Calculated properties

Compound & Space group & Case & Method & Result \\
\hline
FeSn2(CN)6 & P-3 & - & r2SCAN+rVV10 & density 3.25 g/cm³; energy above competing phases 249 meV/atom; cohesive energy 5.58 eV/atom \\
Cd1 Hg1 Se1 Te1 & R3m, no. 160 & - & r2SCAN+rVV10 & shear modulus 13 GPa; Young's modulus 37 GPa \\
Al8 La1 Sc3 & P3m1, no. 156 & - & r2SCAN & energy of formation -0.49 eV/atom \\
TiTaFe2 & P4/mmm & - & r2SCAN & nearest neighbours (Ta–Fe) 2.62 Å; nearest neighbours (Ti–Fe) 2.62 Å \\
Hf1 Ni3 & P6$_{3}$/mmc, no. 194 & - & r2SCAN & computed band gap 0.00 eV \\
Se1 Te1 Zn2 & P3m1, no. 156 & Te antisite on the Se site, Δμ at the growth limit of lowest defect ΔH$_{f}$ & r2SCAN+rVV10 with HSE06 band edges & formation energy with Fermi level at valence band top (charge 0) -0.08 eV \\
hexagonal lanthanum sesquioxide & P$\bar{3}$m1, no. 164 & H in an interstitial position complexed with Si substituting for La & r2SCAN & metastable transition level above valence band (+2/+1) 3.83 eV; metastable transition level above valence band (+1/0) 1.70 eV \\
CaY & P-3m1 & - & r2SCAN & colour CIELAB (L*) 80; colour CIELAB (a*) 0.00; colour CIELAB (b*) -1; colour CIELAB (C*) 1 \\
Au2 Ir1 La4 Pt1 (10$\bar{1}$) surface & P2/m, no. 10 & terminated by La over PtAu and, on the other side, terminated by La$_{2}$IrAu over La & r2SCAN & mean surface energy 0.70 J/m²; mean tensile surface stress averaged over directions 0.8 N/m \\
P63/mmc Ru(0001) on C2/m GaTe(20-1) & - & - & r2SCAN+rVV10 & shortest distance across 2.53 Å; interface dipole 0.88 eV \\
Cu1 Pt9 Sn2 & P4/mmm, no. 123 & neutral Sn vacancy, 24-atom supercell & HISS & density of states within about 0.4 eV of the Fermi level 0.576 states/eV per atom \\
Al3 Cu1 Ni1 Pt1 Zr3 & P$\bar{6}$, no. 174 & - & HSE06 & volume 16.7 Å³/atom \\